GGA-PBEsol gives orthorhombic Ba2 Ge3 Mn4 Pb1 (space group Amm2, orthorhombic) (remark: doubtful) a unit-cell parameter c of 12.34 angstrom.